Computed values

r2SCAN+rVV10 run on ScZn2NO2 in Cmc21, no. 36 finished: unit cell volume = 293.7 Å³, number of atoms in the cell = 24, volume per atom = 12.24 Å³
GGA-PBE run on Li2TaNbO6 in R3 finished: unit cell volume (hexagonal axes, 30 atoms) = 326.9 Å³, volume per atom = 10.90 Å³
r2SCAN0 run on YRb3F6 in I4/mmm, no. 139 finished: unit cell volume = 467.6 Å³, number of formula units Z = 2, volume per atom = 23.38 Å³
vdW-DF-cx run on ZrPbO3 in Amm2, no. 38 finished: unit cell volume (10 atoms) = 145.2 Å³, volume per atom = 14.52 Å³
r2SCAN meta-GGA run on rock-salt CdS in Fm-3m finished: unit cell volume (8 atoms) = 162.7 Å³
r2SCAN meta-GGA run on Sr2Au3 in Cmcm finished: unit cell volume = 547.7 Å³, number of formula units Z = 4
GFN1-xTB (tight binding) run on ordered Mo0.75W0.25Se2 in Imm2, no. 44 finished: unit cell volume = 473.6 Å³, number of atoms in the cell = 24, volume per atom = 19.73 Å³
PBE+D3(BJ) run on face-centered cubic Ag finished: unit cell volume = 67.45 Å³, number of atoms in the cell = 4, volume per atom = 16.86 Å³